RuTa4 (I4/m) was studied in DFT (PBEsol), where its volume of the unit cell equals 167.0 Å³, its number of atoms in the cell equals 10 and its volume per atom equals 16.70 Å³.

Within r²SCAN+rVV10, ZnPb2CaTe2O12 (P-3) is found to have a conventional cell volume (18 atoms) of 230.8 Å³.

Co3MoTi4 (P4/mmm) was studied in PET-OMat-S (machine-learned potential), where its cell volume V equals 110.9 Å³ and its number of atoms in the cell equals 8.

Within DFT (r2SCAN), Cu3Sn3S8 (R-3m) is found to have a volume of the conventional unit cell (hexagonal axes, Z = 3) of 830.3 Å³ and a volume per atom of 19.77 Å³.

SnSi3 (P-4m2) was studied in DFT (r2SCAN), where its conventional cell volume equals 93.52 Å³ and its number of formula units Z equals 1.

Within DFT (r2SCAN), Sm3TaO7 (C2221) is found to have a cell volume V of 621.7 Å³ and a number of atoms in the cell of 44.

Within DFT (PBEsol), InCuAg2Au (R3m) is found to have a cell volume (hexagonal axes) of 253.1 Å³ and a number of atoms in the cell of 15.

Ga2RhHf6 (P-62m) was studied in DFT (PBEsol), where its cell volume equals 171.4 Å³ and its number of atoms in the cell equals 9.

KH2I (P2_1/m) was studied in rVV10, where its conventional cell volume equals 216.2 Å³, its number of atoms in the cell equals 8 and its volume per atom equals 27.03 Å³.

Within DFT (r2SCAN), Cu2OsSc8 (C2/m) is found to have a unit-cell volume (Z = 2) of 446.2 Å³ and a volume per atom of 20.28 Å³.

PbZnSe2 (P63mc) was studied in rev-vdW-DF2, where its unit cell volume equals 219.2 Å³ and its number of formula units Z equals 2.

BaLu2O4 (Pnma) was studied in hybrid DFT (HSE06), where its unit cell volume (Z = 4) equals 416.9 Å³.